Task: estimate the r2SCAN result for Hf4Ta2O13 (P-1).
Answer: volume of the conventional unit cell (Z = 2) 401.7 Å³